Computed values

r2SCAN + SOC run on Ca5Ge3O11 [No. 2], negative charge carriers (e⁻) finished: Seebeck coefficient at 900 K (doping 1e+18 per cm³) = -541 μV/K, Seebeck coefficient at 900 K (doping 1e+19 per cm³) = -344 μV/K, Seebeck coefficient at 900 K (doping 1e+20 per cm³) = -160 μV/K
r2SCAN + SOC run on ZnAl2Se2S2 [No. 5], p-type conduction finished: Seebeck coefficient at 900 K (doping 1e+18 per cm³) = 758 μV/K, Seebeck coefficient at 900 K (doping 1e+19 per cm³) = 560 μV/K, Seebeck coefficient at 900 K (doping 1e+20 per cm³) = 362 μV/K, Seebeck coefficient at 900 K (doping 1e+21 per cm³) = 167 μV/K
HSE06 + SOC run on silver phosphide AgP2 [No. 14], p-type conduction finished: Seebeck coefficient at 900 K (doping 1e+18 per cm³) = 600 μV/K, Seebeck coefficient at 900 K (doping 1e+19 per cm³) = 405 μV/K, Seebeck coefficient at 900 K (doping 1e+20 per cm³) = 230 μV/K, Seebeck coefficient at 900 K (doping 1e+21 per cm³) = 105 μV/K
HSE06 + SOC run on silver magnesium gallium fluoride AgMgGaF6 [No. 163], negative charge carriers (e⁻) finished: Seebeck coefficient at 900 K (doping 1e+18 per cm³) = -557 μV/K, Seebeck coefficient at 900 K (doping 1e+19 per cm³) = -360 μV/K, Seebeck coefficient at 900 K (doping 1e+20 per cm³) = -177 μV/K
HSE06 + SOC run on magnesium zinc tin fluoride MgZnSnF6 [No. 149], negative charge carriers (e⁻) finished: Seebeck coefficient at 900 K (doping 1e+18 per cm³) = -608 μV/K, Seebeck coefficient at 900 K (doping 1e+19 per cm³) = -412 μV/K, Seebeck coefficient at 900 K (doping 1e+20 per cm³) = -231 μV/K, Seebeck coefficient at 900 K (doping 1e+21 per cm³) = -122 μV/K
r2SCAN + SOC run on CuHg2BSe4 [No. 82], negative charge carriers (e⁻) (remark: The undoped crystal's own electrons and holes change the coefficient by 10 μV/K or more up to 10¹⁸ per cm³ at 300 K, up to 10¹⁸ at 600 K and up to 10¹⁹ at 900 K, and the second set's often at heavier doping and lower temperature too. Those values hang on the gap, and on giving electrons and holes the same relaxation time. r2SCAN usually makes a gap too narrow) finished: Seebeck coefficient at 900 K (doping 1e+18 per cm³) = -94 μV/K, Seebeck coefficient at 900 K (doping 1e+19 per cm³) = -118 μV/K, Seebeck coefficient at 900 K (doping 1e+20 per cm³) = -136 μV/K
r2SCAN + SOC run on rocksalt YP [No. 225], p-type conduction (remark: The undoped crystal's own electrons and holes change the coefficient by 10 μV/K or more up to 10²⁰ per cm³ at 300 K, up to 10²⁰ at 600 K and up to 10²¹ at 900 K, and the second set's often at heavier doping and lower temperature too. Those values, of which some even have their sign reversed, hang on the overlap, and on giving electrons and holes the same relaxation time. r2SCAN can close a real gap. HSE06 gives these bands no gap) finished: Seebeck coefficient at 900 K (doping 1e+18 per cm³) = -16 μV/K, Seebeck coefficient at 900 K (doping 1e+19 per cm³) = -15 μV/K, Seebeck coefficient at 900 K (doping 1e+20 per cm³) = -9 μV/K, Seebeck coefficient at 900 K (doping 1e+21 per cm³) = 43 μV/K
r2SCAN + SOC run on Sr2Bi2O2S3 [No. 12], p-type conduction finished: Seebeck coefficient at 900 K (doping 1e+18 per cm³) = 641 μV/K, Seebeck coefficient at 900 K (doping 1e+19 per cm³) = 445 μV/K, Seebeck coefficient at 900 K (doping 1e+20 per cm³) = 258 μV/K, Seebeck coefficient at 900 K (doping 1e+21 per cm³) = 102 μV/K
HSE06 run on HoN [Fm-3m], holes finished: Seebeck coefficient at 900 K (doping 1e+18 per cm³) = 431 μV/K, Seebeck coefficient at 900 K (doping 1e+19 per cm³) = 462 μV/K, Seebeck coefficient at 900 K (doping 1e+20 per cm³) = 273 μV/K, Seebeck coefficient at 900 K (doping 1e+21 per cm³) = 126 μV/K
HSE06 + SOC run on KCdCl3 [Pnma], holes finished: Seebeck coefficient at 900 K (doping 1e+18 per cm³) = 836 μV/K, Seebeck coefficient at 900 K (doping 1e+19 per cm³) = 638 μV/K, Seebeck coefficient at 900 K (doping 1e+20 per cm³) = 439 μV/K, Seebeck coefficient at 900 K (doping 1e+21 per cm³) = 242 μV/K
HSE06 + SOC run on Mg2Al2Te2Se3 [No. 164], negative charge carriers (e⁻) finished: Seebeck coefficient at 900 K (doping 1e+18 per cm³) = -654 μV/K, Seebeck coefficient at 900 K (doping 1e+19 per cm³) = -456 μV/K, Seebeck coefficient at 900 K (doping 1e+20 per cm³) = -262 μV/K, Seebeck coefficient at 900 K (doping 1e+21 per cm³) = -98 μV/K
r2SCAN + SOC run on barium zirconium titanium oxide Ba4Zr3TiO12 [No. 107], negative charge carriers (e⁻) finished: Seebeck coefficient at 900 K (doping 1e+18 per cm³) = -741 μV/K, Seebeck coefficient at 900 K (doping 1e+19 per cm³) = -543 μV/K, Seebeck coefficient at 900 K (doping 1e+20 per cm³) = -346 μV/K, Seebeck coefficient at 900 K (doping 1e+21 per cm³) = -162 μV/K
HSE06 + SOC run on barium copper phosphide Ba2Cu3P4 [No. 72], negative charge carriers (e⁻) finished: Seebeck coefficient at 900 K (doping 1e+18 per cm³) = -3 μV/K, Seebeck coefficient at 900 K (doping 1e+19 per cm³) = -3 μV/K, Seebeck coefficient at 900 K (doping 1e+20 per cm³) = -2 μV/K, Seebeck coefficient at 900 K (doping 1e+21 per cm³) = 8 μV/K
r2SCAN + SOC run on bismuth indium gallium sulfide BiIn2GaS6 [No. 11], negative charge carriers (e⁻) finished: Seebeck coefficient at 900 K (doping 1e+18 per cm³) = -661 μV/K, Seebeck coefficient at 900 K (doping 1e+19 per cm³) = -463 μV/K, Seebeck coefficient at 900 K (doping 1e+20 per cm³) = -269 μV/K, Seebeck coefficient at 900 K (doping 1e+21 per cm³) = -104 μV/K
r2SCAN + SOC run on beta-HgCrO4, negative charge carriers (e⁻) finished: Seebeck coefficient at 900 K (doping 1e+18 per cm³) = -748 μV/K, Seebeck coefficient at 900 K (doping 1e+19 per cm³) = -550 μV/K, Seebeck coefficient at 900 K (doping 1e+20 per cm³) = -353 μV/K, Seebeck coefficient at 900 K (doping 1e+21 per cm³) = -172 μV/K
HSE06 + SOC run on KC6O3NH2Cl2 [P-1], electrons (remark: The electrons are so heavy that they may hop rather than move in bands, which the calculation assumes) finished: Seebeck coefficient at 900 K (doping 1e+18 per cm³) = -772 μV/K, Seebeck coefficient at 900 K (doping 1e+19 per cm³) = -574 μV/K, Seebeck coefficient at 900 K (doping 1e+20 per cm³) = -375 μV/K, Seebeck coefficient at 900 K (doping 1e+21 per cm³) = -172 μV/K